Simulation summary

With r2SCAN, we obtain for rhombohedral Sc<sub>4</sub>N<sub>3</sub> in R-3m a volume of the unit cell (hexagonal axes) of 280.8 Å³ and a number of atoms in the cell of 21.
Calculations on CuScSeS in C2/m with r2SCAN+rVV10 yield a volume of the unit cell of 308.6 Å³, a number of formula units Z of 4 and a volume per atom of 19.29 Å³.
With r2SCAN, we obtain for orthorhombic PtSi in Pnma a volume of the unit cell (Z = 4) of 120.6 Å³.
With r2SCAN+U, we obtain for franklinite (ZFO) a volume of the unit cell (Z = 8) of 603.1 Å³ and a volume per atom of 10.77 Å³.
With LDA, we obtain for cubic IrHfLiGe in F-43m a volume of the unit cell of 232.1 Å³ and a number of formula units Z of 4.
Calculations on zinc-blende ZnSe with PBE+SOC yield a volume of the unit cell of 193.3 Å³ and a number of atoms in the cell of 8.
With r2SCAN, we obtain for hexagonal Co<sub>6</sub>HfLuB<sub>4</sub> in P6/mmm a volume of the unit cell of 122.4 Å³ and a number of formula units Z of 1.
With r2SCAN+rVV10, we obtain for monoclinic TiNiTe<sub>4</sub> in P2/m a volume of the unit cell of 153.7 Å³ and a number of atoms in the cell of 6.